Computed values

| compound | symmetry | functional | 450 nm reflectance [%] | 550 nm reflectance [%] | 633 nm reflectance [%] | 650 nm reflectance [%] |
|---|---|---|---|---|---|---|
| EuMo₂Ge₂N | P4/mmm | r2SCAN meta-GGA | 49 | 55 | 51 | 51 |
| SrPb₃ | Pm3̄m | r2SCAN meta-GGA | 80 | 81 | 84 | 84 |
| Pt₅Cu₃ | Cmmm | r2SCAN meta-GGA | 64 | 69 | 72 | 73 |
| Ca₆CuGa₅ | Cmmm | r2SCAN meta-GGA | 54 | 59 | 65 | 65 |
| Ti₃V₂Mo₃ | Immm | r2SCAN meta-GGA | 53 | 61 | 59 | 59 |
| LaPdAuZn | R3m | r2SCAN meta-GGA | 48 | 53 | 63 | 64 |
| La₂Pd₃CuSi₄ | P4̄m2 | r2SCAN meta-GGA | 43 | 46 | 50 | 50 |
| Li₄RhH₄ | I4/m | r2SCAN meta-GGA | 19 | 26 | 28 | 28 |
| Y₂MgPd₄Ge₃ | P4̄m2 | r2SCAN meta-GGA | 38 | 48 | 53 | 54 |
| ScPdGa | P63/mmc | r2SCAN meta-GGA | 44 | 48 | 52 | 52 |
| CaRh₂Ga₉ | P6/mmm | r2SCAN meta-GGA | 63 | 64 | 64 | 64 |
| SrPtN | P4₂/mmc | r2SCAN meta-GGA | 23 | 33 | 50 | 53 |
| ScTaAl₂ | P4/mmm | r2SCAN meta-GGA | 51 | 51 | 54 | 53 |
| Ca₄Ag₂Sn | R3̄m | r2SCAN meta-GGA | 50 | 63 | 61 | 60 |
| Ti₂Ru₃Sn | P4/mmm | r2SCAN meta-GGA | 60 | 54 | 55 | 55 |
| Na3Li4Sn2 | P-3m1 | r2SCAN meta-GGA | 35 | 27 | 43 | 45 |
| Ca₃Ni₄Sn₄ | I4̄3m | r2SCAN meta-GGA | 48 | 46 | 50 | 52 |
| Ni₃Ga₄ | Ia3̄d | r2SCAN meta-GGA | 44 | 45 | 51 | 53 |
| CaHfTiIr₂ | I4̄m2 | r2SCAN meta-GGA | 44 | 43 | 46 | 47 |
| La3Sb2As | Immm | r²SCAN+rVV10 | 37 | 35 | 35 | 35 |
| PdPt₆Zn | P4/mmm | r2SCAN meta-GGA | 65 | 72 | 76 | 76 |
| Ba₂Ir₃CuSb₄ | P4̄m2 | r2SCAN meta-GGA | 34 | 42 | 47 | 49 |
| Y₃RuAl₃Ge₂ | P6̄2m | r2SCAN meta-GGA | 52 | 46 | 48 | 47 |
| YScRh₂Ga₄ | Amm2 | r2SCAN meta-GGA | 47 | 48 | 56 | 56 |